Calculated properties

r2SCAN gives Y4CuTe (Pnma) an average Bader volume of Y of 21.9 Å^3, an average Bader volume of Cu of 33.1 Å^3 and an average Bader volume of Te of 40.3 Å^3.
r2SCAN gives Mg5Au2Ga5 (C2/m) an average Bader volume of Mg of 6.9 Å^3, an average Bader volume of Au of 30.5 Å^3 and an average Bader volume of Ga of 26.2 Å^3.